- orthorhombic AgLaTe2 (P212121, #19): HSE06 volume of the conventional unit cell 530.9 Å³, number of formula units Z 4
- TlVCl3 (P63/mmc): r2SCAN+U+rVV10 cell volume V 243.6 Å³, number of atoms in the cell 10
- TiMoS3Se (Cm): rVV10 unit cell volume 235.0 Å³, number of formula units Z 2
- monoclinic BiSbSeTe2 (P2/m, #10): PET-OMat-S+D3(BJ) (machine-learned potential) unit-cell volume (Z = 2) 307.2 Å³
- hexagonal GaV4GeC2 (P-6m2, #187): GGA-PBEsol unit cell volume (8 atoms) 93.08 Å³, volume per atom 11.64 Å³
- tetragonal Ta2V (I4/mmm, #139): HSE06 unit cell volume 99.01 Å³, number of atoms in the cell 6
- cubic Al20V2Sc (Fd-3m, #227): BEEF-vdW volume of the unit cell 2990 Å³, number of formula units Z 8
- tetragonal Ir2TaTiLa (I-4m2, #119): r²SCAN unit cell volume (Z = 2) 206.2 Å³
- HfWC2 (P4/mmm): PET-OMAD-S (machine-learned potential) unit cell volume (4 atoms) 44.46 Å³
- tetragonal Ca2Sr2AsPBr2 (I4/mmm, #139): GGA-PBE unit-cell volume (Z = 2) 469.7 Å³
- cubic niobium(III) nitride (Fm-3m, #225): vdW-DF-cx conventional cell volume (8 atoms) 85.41 Å³
- tetragonal ZrSc2YSb2 (I4mm, #107): MACE-MPA-0 (machine-learned potential) unit cell volume (Z = 2) 290.3 Å³
- monoclinic Mo3V2O12 (C2/c, #15): r2SCAN+U volume of the unit cell (Z = 4) 1167 Å³
- orthorhombic Co3SiC (Cmcm, #63): GGA-PBEsol cell volume V (Z = 4) 191.0 Å³
- tetragonal BiIn2Se (I41/amd, #141): r2SCAN+rVV10 unit-cell volume (Z = 4) 437.8 Å³, volume per atom 27.36 Å³
- orthorhombic CuSr2KO3 (Pmma, #51): r²SCAN unit cell volume (Z = 2) 245.4 Å³, volume per atom 17.53 Å³
- hexagonal InSbS2 (P-6m2, #187): PET-MAD-S 1.6 (machine-learned potential) cell volume (Z = 1) 104.3 Å³
- monoclinic ordered InP0.375As0.25Sb0.375 (Pm, #6): r²SCAN unit-cell volume (16 atoms) 477.5 Å³, volume per atom 29.84 Å³
- MoSbO5 (P1): r2SCAN+rVV10 cell volume V (28 atoms) 346.6 Å³, volume per atom 12.38 Å³
- Mg3N2 (R-3m): r²SCAN cell volume (hexagonal axes) 216.8 Å³, number of formula units Z 3
- vanadium aluminium carbide MAX phase (P63/mmc, #194): vdW-DF2 volume of the conventional unit cell (8 atoms) 100.2 Å³
- tetragonal W2Zr3 (I4/mmm, #139): r²SCAN unit cell volume (10 atoms) 197.9 Å³
- cubic Mn4Be3Si3O12S (P-43n, #218): LAK volume of the unit cell (Z = 2) 572.2 Å³, volume per atom 12.44 Å³
- ZnS2 (Pa-3): r²SCAN conventional cell volume 210.5 Å³, number of formula units Z 4
- triclinic C11H12Cl2N2OS2 (P-1, #2): r2SCAN+rVV10 unit cell volume (60 atoms) 669.6 Å³
- cubic Be8Cu3Rh5 (Pm-3m, #221): r²SCAN unit-cell volume 163.0 Å³, number of formula units Z 1
- tetragonal CuYOSe (P4/nmm, #129): SevenNet-0 (machine-learned potential) unit cell volume 133.1 Å³, number of formula units Z 2
- Li2O (Fm-3m): PET-OMAD-S (machine-learned potential) unit-cell volume (Z = 4) 96.01 Å³
- cubic Sb2PAs (P213, #198): GGA-PBE unit cell volume (16 atoms) 466.7 Å³
- trigonal GeSi2O6 (P32, #145): r²SCAN unit cell volume 349.6 Å³, number of atoms in the cell 27, volume per atom 12.95 Å³
- orthorhombic AuAgLi3Cl5 (Imm2, #44): vdW-DF2 volume of the unit cell (20 atoms) 421.8 Å³, volume per atom 21.09 Å³
- monoclinic Ga2TeS4 (C2/m, #12): rev-vdW-DF2 volume of the unit cell 326.8 Å³, number of atoms in the cell 14, volume per atom 23.34 Å³